## Ba2La4CuPtO10 (Cmmm, #65)
DFT-r2SCAN results
average on-site force constant of Ba: 70 N/m
average on-site force constant of La: 198 N/m
average on-site force constant of Cu: 226 N/m
average on-site force constant of Pt: 437 N/m
average on-site force constant of O: 137 N/m

## BaCoOS (Cmcm, #63)
DFT-r2SCAN results
average on-site force constant of Ba: 83 N/m
average on-site force constant of Co: 163 N/m
average on-site force constant of O: 120 N/m
average on-site force constant of S: 114 N/m

## Cu9SbAs2S12 (I-42m, #121)
DFT-r2SCAN results
average on-site force constant of Cu: 67 N/m
average on-site force constant of Sb: 212 N/m
average on-site force constant of As: 198 N/m
average on-site force constant of S: 133 N/m

## KSn2Cl5 (I4/mcm, #140)
r2SCAN+rVV10 results
average on-site force constant of K: 21 N/m
average on-site force constant of Sn: 74 N/m
average on-site force constant of Cl: 47 N/m

## Ho6WO12 (R-3, #148)
DFT-r2SCAN results
average on-site force constant of Ho: 255 N/m
average on-site force constant of W: 547 N/m
average on-site force constant of O: 200 N/m

## scheelite-type YAsO4 (I41/a)
DFT-r2SCAN results
average on-site force constant of Y: 216 N/m
average on-site force constant of As: 748 N/m
average on-site force constant of O: 266 N/m

## Ba4Cu2O7 (P21/c, #14)
DFT-r2SCAN results
average on-site force constant of Ba: 111 N/m
average on-site force constant of Cu: 327 N/m
average on-site force constant of O: 130 N/m

## Zr5Sn3P (P63/mcm)
DFT-r2SCAN results
average on-site force constant of Zr: 151 N/m
average on-site force constant of Sn: 142 N/m
average on-site force constant of P: 174 N/m

## SrP (P-62m)
r2SCAN+rVV10 results
average on-site force constant of Sr: 85 N/m
average on-site force constant of P: 107 N/m

## AgAuS2 (C2/m, #12)
r2SCAN+rVV10 results
average on-site force constant of Ag: 66 N/m
average on-site force constant of Au: 226 N/m
average on-site force constant of S: 141 N/m

## In7S10 (R32, #155)
r2SCAN+rVV10 results
average on-site force constant of In: 159 N/m
average on-site force constant of S: 127 N/m

## NiRhBO5 (P-1, #2)
r2SCAN+U results
average on-site force constant of Ni: 210 N/m
average on-site force constant of Rh: 566 N/m
average on-site force constant of B: 352 N/m
average on-site force constant of O: 277 N/m

## Cs2HgSe2 (Pbam, #55)
r2SCAN+rVV10 results
average on-site force constant of Cs: 27 N/m
average on-site force constant of Hg: 133 N/m
average on-site force constant of Se: 84 N/m

## Ba2Zn2As3 (C2/m, #12)
r2SCAN+rVV10 results
average on-site force constant of Ba: 74 N/m
average on-site force constant of Zn: 68 N/m
average on-site force constant of As: 101 N/m

## Y3In5O12 (Ia-3d, #230)
DFT-r2SCAN results
average on-site force constant of Y: 154 N/m
average on-site force constant of In: 314 N/m
average on-site force constant of O: 184 N/m

## thenardite (Na2SO4)
DFT-r2SCAN results
average on-site force constant of Na: 52 N/m
average on-site force constant of S: 1251 N/m
average on-site force constant of O: 356 N/m